AgNiF6 (P-1) | r²SCAN | cell volume: 193.6 Å³ | number of formula units Z: 2 | volume per atom: 12.10 Å³
Al4PAs3 (Pmm2) | PBEsol | cell volume V (8 atoms): 178.2 Å³
W-Pt-Cu compound WPtCu (P4/nmm, no. 129) | PET-OMat-S (machine-learned potential) | conventional cell volume: 86.99 Å³ | number of atoms in the cell: 6 | volume per atom: 14.50 Å³
MoO3 (I23) | r²SCAN | cell volume: 428.2 Å³ | number of formula units Z: 8